Calculations on $\mathrm{V_{Se}}$ in rhombohedral ordered ZnSe$_{0.5}$S$_{0.5}$ (R3m) with r2SCAN with HSE06 band edges yield a trap level E$_{t}$ − E$_{v}$ (+2/0) of 1.21 eV, a trap depth E$_{c}$ − E$_{t}$ (+2/0) of 1.41 eV, a trap level E$_{t}$ − E$_{v}$ (0/-2) of 2.41 eV and a trap depth E$_{c}$ − E$_{t}$ (0/-2) of 0.20 eV.
With r2SCAN with HSE06 band edges, we obtain for $\mathrm{Sr_{Y}}$ in monoclinic Al$_{4}$O$_{15}$Sr$_{6}$Y$_{2}$ (C2) (remark: further charges may be stable) a trap level E$_{t}$ − E$_{v}$ (0/-1) of 1.32 eV and a trap depth E$_{c}$ − E$_{t}$ (0/-1) of 4.40 eV.
Calculations on $\mathrm{V_{Cl}}$ in monoclinic Cl$_{2}$Hg$_{2}$O$_{2}$Sr (P2$_{1}$/c) (4e Wyckoff site, (x, y, z) = (0.46, 0.6, 0.11)) with DD-RSH-CAM (remark: further charges may be stable) yield a trap level E$_{t}$ − E$_{v}$ (+1/-1) of 3.83 eV and a trap depth E$_{c}$ − E$_{t}$ (+1/-1) of 0.45 eV.
With hybrid DFT (HSE06), we obtain for $\mathrm{Mg_{Al}}$ in rhombohedral AlH$_{6}$K$_{2}$Li (R$\bar{3}$m) (3a site at (0, 0, 0)) a trap level E$_{t}$ − E$_{v}$ (+1/-1) of 1.40 eV and a trap depth E$_{c}$ − E$_{t}$ (+1/-1) of 2.29 eV.
With hybrid DFT (HSE06), we obtain for the $\mathrm{V_{Zn}}$-$\mathrm{V_{O}}$ complex in wurtzite OZn (P6$_{3}$mc) a trap level E$_{t}$ − E$_{v}$ (+2/+1) of 0.03 eV, a trap depth E$_{c}$ − E$_{t}$ (+2/+1) of 2.50 eV, a trap level E$_{t}$ − E$_{v}$ (+1/0) of 0.44 eV and a trap depth E$_{c}$ − E$_{t}$ (+1/0) of 2.10 eV.
With hybrid DFT (HSE06), we obtain for Ge vacancy in ZnGeAsP (Cc) (remark: further charges may be stable) a trap level E$_{t}$ − E$_{v}$ (+2/0) of 0.00 eV, a trap depth E$_{c}$ − E$_{t}$ (+2/0) of 1.60 eV, a trap level E$_{t}$ − E$_{v}$ (0/-2) of 1.37 eV, a trap depth E$_{c}$ − E$_{t}$ (0/-2) of 0.24 eV, a trap level E$_{t}$ − E$_{v}$ (-2/-4) of 1.52 eV and a trap depth E$_{c}$ − E$_{t}$ (-2/-4) of 0.09 eV.
Calculations on $\mathrm{Gd_{Ca}}$ in α-CaH$_{2}$ with r2SCAN with HSE06 band edges (remark: further charges may be stable; 4f levels left out) yield a trap level E$_{t}$ − E$_{v}$ (+1/0) of 3.78 eV.
With r2SCAN with HSE06 band edges, we obtain for Y on Sr's site in Sr2Sn (Pnma) (site 4c at 0.15 0.25 0.57) a trap level E$_{t}$ − E$_{v}$ (+1/0) of 0.58 eV and a trap depth E$_{c}$ − E$_{t}$ (+1/0) of 0.01 eV.
With r2SCAN with HSE06 band edges, we obtain for $\mathrm{Cl_{i}}$ in monoclinic CClLaN$_{2}$ (P2$_{1}$/m) (remark: further charges may be stable) a trap level E$_{t}$ − E$_{v}$ (+1/-1) of 1.41 eV and a trap depth E$_{c}$ − E$_{t}$ (+1/-1) of 3.25 eV.
With hybrid DFT (HSE06), we obtain for $\mathrm{V_{K}}$ in monoclinic AuI$_{4}$KO$_{12}$ (C2) (remark: further charges may be stable) a trap level E$_{t}$ − E$_{v}$ (0/-1) of 0.90 eV and a trap depth E$_{c}$ − E$_{t}$ (0/-1) of 2.84 eV.
With hybrid DFT (HSE06), we obtain for $\mathrm{Ni_{Ge}}$ in orthorhombic GeSe$_{4}$Sr$_{2}$ (Ama2) a trap level E$_{t}$ − E$_{v}$ (+2/+1) of 0.11 eV, a trap depth E$_{c}$ − E$_{t}$ (+2/+1) of 2.59 eV, a trap level E$_{t}$ − E$_{v}$ (+1/0) of 0.38 eV, a trap depth E$_{c}$ − E$_{t}$ (+1/0) of 2.33 eV, a trap level E$_{t}$ − E$_{v}$ (0/-1) of 0.69 eV and a trap depth E$_{c}$ − E$_{t}$ (0/-1) of 2.01 eV.
Calculations on N on O's site in CaWO4 (I41/a) with hybrid DFT (HSE06) yield a trap level E$_{t}$ − E$_{v}$ (+3/+2) of 0.87 eV, a trap depth E$_{c}$ − E$_{t}$ (+3/+2) of 4.82 eV, a trap level E$_{t}$ − E$_{v}$ (+2/+1) of 1.57 eV, a trap depth E$_{c}$ − E$_{t}$ (+2/+1) of 4.12 eV, a trap level E$_{t}$ − E$_{v}$ (+1/0) of 2.03 eV and a trap depth E$_{c}$ − E$_{t}$ (+1/0) of 3.66 eV.